Computed values

| Crystal | Space group | Theory | Remark | Result |
|---|---|---|---|---|
| gillespite-type CaCrSi$_{4}$O$_{10}$ | - | r2SCAN+U | the magnetic order is undecided | largest site-resolved magnetic moment 3.02 μ_B; saturation magnetization 0.00 T; energy of the lowest non-ferromagnetic order relative to the ferromagnetic state 0.0 meV per magnetic atom |
| LiAgCoF$_{6}$ | P4$_{2}$nm | r2SCANh | - | largest site-resolved magnetic moment 3.11 μ_B; saturation magnetization 0.00 T; energy of the lowest non-ferromagnetic order relative to the ferromagnetic state -8 meV per magnetic atom |
| CuMn$_{6}$AsTe$_{5}$ | Amm2 | r2SCAN | - | largest site-resolved magnetic moment 4.28 μ_B; saturation magnetization 0.00 T; energy of the lowest non-ferromagnetic order relative to the ferromagnetic state -161 meV per magnetic atom |
| USn$_{2}$Sb | P4/mmm | r2SCAN | - | largest site-resolved magnetic moment 2.49 μ_B; saturation magnetization 0.00 T; unsigned degree of spin polarisation at E$_{F}$ 0.0 %; energy of the lowest non-ferromagnetic order relative to the ferromagnetic state -99 meV per magnetic atom |